HISS predicts that YScIn2N4 in P4mm (+1% biaxial strain in the (001) plane) (remark: without LO-TO splitting) has a highest Γ-point phonon frequency of 680 1/cm.